Y4Rh (space group Pm)
functional: r2SCAN
plasma frequency: 1.25 eV
rms Fermi velocity: 1.39 ×10⁵ m/s
resistivity times mean free path: 47.9 ×10⁻¹⁶ Ω m²
lowest plasma frequency: 1.13 eV
highest plasma frequency: 1.44 eV
resistivity times mean free path along best axis: 36.8 ×10⁻¹⁶ Ω m²

CuAuBe4 (space group F-43m)
functional: r2SCAN
plasma frequency: 5.41 eV
rms Fermi velocity: 9.27 ×10⁵ m/s
resistivity times mean free path: 15.8 ×10⁻¹⁶ Ω m²

Ag3RuF8 (space group C222)
functional: r2SCAN
plasma frequency: 0.45 eV
rms Fermi velocity: 1.28 ×10⁵ m/s
resistivity times mean free path: 361 ×10⁻¹⁶ Ω m²
lowest plasma frequency: 0.04 eV
highest plasma frequency: 0.75 eV
resistivity times mean free path along best axis: 136 ×10⁻¹⁶ Ω m²

Y3RhPd2In3 (space group P-62m)
functional: r2SCAN
plasma frequency: 3.76 eV
rms Fermi velocity: 3.78 ×10⁵ m/s
resistivity times mean free path: 15.4 ×10⁻¹⁶ Ω m²
lowest plasma frequency: 3.58 eV
highest plasma frequency: 4.09 eV
resistivity times mean free path along best axis: 11.6 ×10⁻¹⁶ Ω m²

Mg2Au6Al (space group P42/mnm)
functional: r2SCAN
plasma frequency: 5.63 eV
rms Fermi velocity: 9.89 ×10⁵ m/s
resistivity times mean free path: 16.1 ×10⁻¹⁶ Ω m²
lowest plasma frequency: 5.20 eV
highest plasma frequency: 6.40 eV
resistivity times mean free path along best axis: 12.9 ×10⁻¹⁶ Ω m²

Ag5PdSe5 (space group C2/m)
functional: r2SCAN
plasma frequency: 4.00 eV
rms Fermi velocity: 6.13 ×10⁵ m/s
resistivity times mean free path: 19.7 ×10⁻¹⁶ Ω m²
lowest plasma frequency: 2.90 eV
highest plasma frequency: 5.17 eV
resistivity times mean free path along best axis: 12.9 ×10⁻¹⁶ Ω m²

TbCo2Ge2 (space group I4/mmm)
functional: r2SCAN
plasma frequency: 3.48 eV
rms Fermi velocity: 3.85 ×10⁵ m/s
resistivity times mean free path: 16.5 ×10⁻¹⁶ Ω m²
lowest plasma frequency: 3.13 eV
highest plasma frequency: 4.09 eV
resistivity times mean free path along best axis: 12.7 ×10⁻¹⁶ Ω m²

TiIr3Ga2 (space group Cmmm)
functional: r2SCAN
plasma frequency: 3.21 eV
rms Fermi velocity: 4.11 ×10⁵ m/s
resistivity times mean free path: 22.9 ×10⁻¹⁶ Ω m²
lowest plasma frequency: 0.99 eV
highest plasma frequency: 4.02 eV
resistivity times mean free path along best axis: 15.0 ×10⁻¹⁶ Ω m²